P₄O₂S₂TeSe [Cm, #8] by HSE06+D3(BJ) -> unit-cell volume (20 atoms) 358.4 Å³
niobium gallium arsenide Nb₅GaAs₂ [I4/mcm, #140] by r²SCAN -> unit-cell volume 529.6 Å³, number of atoms in the cell 32